Simulation summary

| formula | space group | functional | result |
|---|---|---|---|
| Ag3RbSeTe | No. 12 | r2SCAN+rVV10 | volume of the unit cell (24 atoms) 633.8 Å³; volume per atom 26.41 Å³ |
| ErInLu | No. 194 | DFT (r2SCAN) | unit cell volume 159.2 Å³; number of formula units Z 2 |
| zinc blende CaTe | - | r2SCAN+rVV10 | volume of the conventional unit cell 349.6 Å³; number of atoms in the cell 8; volume per atom 43.70 Å³ |
| CdKLiS2 | No. 119 | DFT (LDA) | conventional cell volume 213.1 Å³; number of formula units Z 2; volume per atom 21.31 Å³ |
| YAu3Ga2 | C2/m | DFT (PBEsol) | volume of the unit cell 442.7 Å³; number of formula units Z 4 |
| CoNi4Pd | No. 156 | EAM (force field) | conventional cell volume (Z = 1) 70.55 Å³ |
| K2Na2Cd4BiAs3 | I4mm | PET-OMat-S (machine-learned potential) | unit cell volume (24 atoms) 687.1 Å³; volume per atom 28.63 Å³ |
| hexagonal Na3Sb | P63/mmc | DFT (r2SCAN) | unit cell volume 232.2 Å³; number of atoms in the cell 8; volume per atom 29.02 Å³ |
| FeHf | No. 221 | DFT (r2SCAN) | volume of the unit cell 30.56 Å³; number of atoms in the cell 2 |
| STe4Zn5 | No. 44 | DFT (r2SCAN) | unit-cell volume 531.2 Å³; number of formula units Z 2 |
| EuPd2Si2 | No. 129 | MACE-MPA-0 (machine-learned potential) | cell volume 183.0 Å³; number of formula units Z 2 |
| S4SnV | No. 14 | PET-OMat-S (machine-learned potential) | unit-cell volume 236.9 Å³; number of formula units Z 2; volume per atom 19.74 Å³ |
| CdMg2Te4Zn | No. 115 | PET-OMAD-S (machine-learned potential) | cell volume 257.4 Å³; number of atoms in the cell 8 |
| NaCuO | I4/mmm | PBE+D3(BJ) | volume of the conventional unit cell 356.6 Å³; number of atoms in the cell 24 |
| Zr5SnN8 | F-43m | DFT (r2SCAN) | cell volume 760.6 Å³; number of atoms in the cell 56 |
| ordered LaP0.5As0.5 | No. 123 | DFT (r2SCAN) | unit cell volume 115.3 Å³; number of atoms in the cell 4 |
| AlAuMo2O8 | No. 3 | DFT (PBE) | cell volume V 137.8 Å³; number of atoms in the cell 12 |
| IIn2LiS3 | No. 8 | r2SCAN+rVV10 | unit cell volume 375.1 Å³; number of formula units Z 2; volume per atom 26.79 Å³ |
| cubic Na2S | - | DFT (PBEsol) | unit cell volume 275.8 Å³; number of atoms in the cell 12 |
| INa | No. 186 | DFT (PBE) | unit-cell volume 183.2 Å³; number of atoms in the cell 4 |
| As12Gd3In3Sr11 | No. 146 | PBE+U | unit cell volume (hexagonal axes, Z = 3) 2515 Å³; volume per atom 28.91 Å³ |
| Zn3P2 | Ia-3 | PET-OMAD-S (machine-learned potential) | unit-cell volume 1434 Å³; number of atoms in the cell 80 |
| B6GdMoW | No. 51 | DFT (r2SCAN) | unit cell volume 180.2 Å³; number of atoms in the cell 18 |
| Mg2InBi | P21/m | r2SCAN+rVV10 | conventional cell volume (8 atoms) 202.1 Å³ |